cubic NiAl(110)/orthorhombic ZnGeN$_{2}$(010) by r²SCAN+rVV10 with HSE06 band edges (remark: this method failed a lab check: a barrier's change between two metals on one substrate) → electron injection barrier 1.19 eV, hole injection barrier 2.08 eV
amorphous Sn55Zn45 oxide by r²SCAN+rVV10 (remark: a learned potential made the glass) → harmonic vibrational heat capacity per unit mass at 100 K 0.180 J/(g K), harmonic vibrational heat capacity per unit mass at 150 K 0.264 J/(g K), harmonic vibrational heat capacity per unit mass at 200 K 0.329 J/(g K), harmonic vibrational heat capacity per unit mass at 250 K 0.377 J/(g K), harmonic vibrational heat capacity per unit mass at 300 K 0.411 J/(g K), harmonic vibrational heat capacity per unit mass at 400 K 0.455 J/(g K)
MgMnF5 (space group P21/c) by DFT-HSE06 → largest sphere-integrated Mn moment magnitude 3.24 Bohr magnetons
KIn$_{2}$CrF$_{6}$ (space group Pnnm) by r²SCAN+U → magnetic moment per atom 0.30 μB per atom
La12Bi3PdSe8 (space group C2/m) by r²SCAN+rVV10 → bulk modulus 67 GPa
Li$_{2}$O (space group P4$_{2}$/mnm), p-type carriers by r²SCAN + spin-orbit coupling → S (600 K, doping 1e+18 cm⁻³) 711 uV/K, S (600 K, doping 1e+19 cm⁻³) 513 uV/K, S (600 K, doping 1e+20 cm⁻³) 318 uV/K, S (600 K, doping 1e+21 cm⁻³) 144 uV/K
Pd$_{3}$Ag$_{4}$ (space group Immm) by DFT-r2SCAN → single-crystal elastic constant C11 198 GPa, single-crystal elastic constant C12 126 GPa, single-crystal elastic constant C13 76.8 GPa, single-crystal elastic constant C22 164 GPa, single-crystal elastic constant C23 120 GPa, single-crystal elastic constant C33 209 GPa
C3H7BaN3O3S3 (space group P21/c) by r²SCAN+rVV10 → electron density-of-states effective mass 5.3 m₀, CB effective density of states at 300 K 3e+20 per cm³, energy of the next conduction band above the lowest one 0.00 eV, hole effective mass 3.7 m₀, m$_{dh}$* 3.4 m₀, valence band effective density of states N$_{v}$ at 300 K 1.6e+20 per cm³
ScFe$_{10}$Si$_{2}$ (space group Immm) by DFT-r2SCAN → number of electrons in occupied 3d states per Sc atom 2.0, centre of gravity of the occupied Sc 3d states with respect to the Fermi energy -2.07 eV, number of electrons in occupied 3d states per Fe atom 6.8, centre of gravity of the occupied Fe 3d states with respect to the Fermi energy -2.54 eV, number of electrons in occupied 3p states per Si atom 3.3, centre of gravity of the occupied Si 3p states with respect to the Fermi energy -4.37 eV
Zr$_{3}$PdPt$_{2}$In$_{2}$Ga (space group Amm2) by DFT-r2SCAN → imaginary part of the dielectric constant due to interband transitions at 3 eV 15, imaginary part of the dielectric constant due to interband transitions at 5 eV 11
PtCoO$_{2}$ contact on 3C-SiC(110) by r²SCAN with HSE06 band edges (remark: this method failed its lab check) → electron injection barrier 0.23 eV, hole injection barrier 1.99 eV
CaHfSe$_{3}$ (space group Amm2) by PET-MAD-S 1.6 (machine-learned potential) → formation energy per atom -1.55 eV/atom